compound, functional, m_spin(Ce) [Bohr magnetons], experiment
cubic Laves phase cerium dialuminide, HSE06+D3, 1.07, ordered moment 0.53 μB (for Ce)